CaNbRu2 in P4/mmm was studied in r2SCAN, where its number of electrons in occupied 4d states per Nb atom equals 4.0, its centroid of the occupied Nb 4d PDOS (EF = 0) equals -2.97 eV, its number of electrons in occupied 4d states per Ru atom equals 7.6 and its centroid of the occupied Ru 4d PDOS (EF = 0) equals -2.05 eV.
Ba₂ZnSe₂F₂ in P4̄m2, no. 115 was studied in HSE06, where its calculated Eg^dir equals 2.81 eV, its calculated Eg^SOC equals 2.67 eV and its calculated lowest direct energy gap with spin–orbit effects equals 2.67 eV.
Within optB88-vdW, Nb2V3Al in R-3m is found to have a N(E) within ~0.4 eV of EF of 1.105 states/eV per atom.
A La–Ca defect pair (La(Zr)–Ca(Zr)) in baddeleyite (zirconium dioxide) was studied in PBE0 (remark: the host may rearrange around Ca_Zr–La_Zr(0); the host may rearrange around Ca_Zr(0)), where its complex binding energy (Ca(Zr)⁰ + La(Zr)⁰ ⇌ (Ca(Zr)–La(Zr))⁰, positive means attraction) equals 0.75 eV.
Within r2SCAN+D3(BJ), Sr₂CuSb in Fm3̄m, no. 225 is found to have a calculated lowest direct band-gap energy E_dir of 0.653 eV.
Within r2SCAN+rVV10 with HSE06 band edges, a vacancy on the S sublattice in Ag₂CdSnS₄ in I4̄2m, no. 121 (in the growth regime where the defect forms most readily) is found to have a defect formation enthalpy with the Fermi energy at midgap of 1.62 eV.
Fr₂UI₆ in Fm3̄m, no. 225 was studied in r2SCAN+U, where its conduction-band effective mass equals 11.00 m₀.
Zn₂Ni₉O₁₃ in C2/m, no. 12 was studied in r2SCAN+U, where its NN Ni–O separation equals 1.86 Å and its NN Zn–O separation equals 2.01 Å.
BaCrRuH₆ in Cc, no. 9 was studied in HSE06, where its HSE06 mean altermagnetic band splitting equals 0.129 eV.
SrHfO₃(010) [Pnma] covered by Rh(100) [Fm3̄m] was studied in r2SCAN+rVV10 with HSE06 band edges (remark: this method failed a lab check: a barrier's change between two metals on one substrate), where its n-SBH equals 2.79 eV and its p-SBH equals 2.96 eV.
In₃GaTeS₃ in Pm, no. 6 (biaxial ε∥ = +0.5%, (001) plane) was studied in PBEsol (remark: doubtful), where its ⟨ε∞⟩ equals 12.66 and its static refractive index n(0) averaged over directions equals 3.558.
La2ZrIr4Ga3 in P-4m2 was studied in r2SCAN, where its absorption cross section per unit volume of a small sphere in water from 400 to 700 nm equals 13 μm²/μm³ and its absorption cross section per unit volume of a small sphere in water from 700 to 1350 nm equals 4.8 μm²/μm³.
Within r2SCAN, ScZr₂Pd₂ in P4/mbm, no. 127 is found to have a Sc 3d partial density of states at the Fermi level per eV per Sc atom of 1.03, a Zr 4d partial density of states at the Fermi level per eV per Zr atom of 1.18 and a Pd 4d partial density of states at the Fermi level per eV per Pd atom of 0.17.
Within r2SCAN, Mg₂ZnMoO₆ in R3, no. 146 is found to have an elastic modulus c11 of 239 GPa, an elastic modulus c12 of 88.6 GPa, an elastic modulus c13 of 18.5 GPa, an elastic modulus c33 of 122 GPa, an elastic modulus c44 of 40.0 GPa and an elastic modulus c14 of 16.4 GPa.
Mg₂Ga in P6̄2m, no. 189 was studied in r2SCAN, where its unscreened Drude plasma frequency ħω_p equals 5.46 eV, its lowest unscreened intraband plasma energy over electric-field directions equals 3.89 eV, its ħω of the lowest plasmon equals 12.67 eV, its −ε′/ε″ (633 nm) equals 0.42, its opaque-surface solar absorptance α_sol equals 27 % and its visible light transmittance of a 10 nm film equals 9 %.
HfMnCoGe in F4̄3m, no. 216 was studied in PET-OMat-S (machine-learned potential) (remark: without LO-TO splitting), where its ω_max(Γ) equals 254 cm^-1.
Within r2SCAN, BaAsO2Cl in Cmcm is found to have a mh* (∥ c) of 2.4 m₀ and a m*h,a of 2.9 m₀.
Within TM, MgAl₂Se₄ in I4̄2m, no. 121 is found to have a hole eff. mass (directional harmonic avg.) of 0.965 m₀.
Within r2SCAN, Mg₂HfZr₃N₆ in C2/m, no. 12 is found to have a magnitude of the Hf quadrupole coupling constant of 164 MHz and a highest ν_NQR(Hf) of 34.3 MHz.
Ti2RhPt in P4/mmm was studied in r2SCAN, where its absorption cross section per unit volume of a small sphere in water from 400 to 700 nm equals 13 μm²/μm³ and its absorption cross section per unit volume of a small sphere in water from 700 to 1350 nm equals 4.6 μm²/μm³.
InOAt in Pmmn, no. 59 was studied in HSE06, where its calculated Eg^dir equals 1.35 eV, its calculated Eg^SOC equals 0.41 eV and its calculated lowest direct energy gap with spin–orbit effects equals 0.56 eV.
langbeinite-type Cs₂Ni₂Mo₃O₁₂ was studied in r2SCAN+U, where its rigidity modulus equals 32.1 GPa, its Young's modulus equals 79.4 GPa, its Poisson ratio equals 0.23, its theoretical density equals 4.58 g/cm^3, its bulk modulus equals 49.8 GPa and its universal anisotropy factor AU equals 0.07.
MnZrO₃ in P6₃cm, no. 185 was studied in r2SCAN+U, where its mean atomic volume equals 12.2 Å³/atom.
Within r2SCAN, In2GaSn2 in C2/m is found to have a product of resistivity and electron mean free path along the least favourable axis of 9.81 ×10⁻¹⁶ Ω m².